r2SCAN+rVV10 run on V6CN2 (P312), partner: Cu(111), face: (0 0 1) finished: r2SCAN+rVV10 work of adhesion Wad with Cu(111) = 4.52 J/m²